First-principles data

Formula; Space group; Method; Remark; Total magnetization per formula unit [Bohr magnetons]
As2 Se2 Te1; R-3m; HSE06+D3; -; 0.00
Br4 Cl4 Ga1 I1; C2; rev-vdW-DF2; -; 0.00
Mg4MnCd3S4Te4; Cm; DFT-PBEsol; another spin order may be lower; 5.00
CrTeI; P41212; r2SCAN+rVV10; -; 3.0
Pb3 Sn1 Te4; Pm-3m; r2SCAN+rVV10; -; 0.00
F9 Fe2 K3 Zn1; C2; r2SCAN+U; -; 0.00
Ac1 Cr1 O6 Os1; P312; r2SCAN+U; -; 0.00
inverse Heusler Mn2CoSi; F-43m; DFT-r2SCAN; doubtful; 3.0
VSi2O6; P-1; DFT-r2SCAN; the magnetic order is undecided; 1.00
tetragonal ytterbium dicarbide; -; DFT-r2SCAN; -; 0.2
Ni1 O5 Sr2 Zn1; P-62m; r2SCAN+U; -; 0.00
Ag1 Co1 Ni1; I4mm; PBEsol+SOC; another spin order may be lower; 2.31
Mn1 O6 Pt2; P-31m; TASK; other calculations of this phase find no net moment; 3.00
Ba1 Ca1 O6 Ru1 Sr1; F-43m; DFT-HSE06; not the ground state; 2.0
As2 Li1 Sn2; R-3m; rev-vdW-DF2; -; 0.00
VO2 (vanadium dioxide); Fmm2; LDA+U; another spin order may be lower; 1.00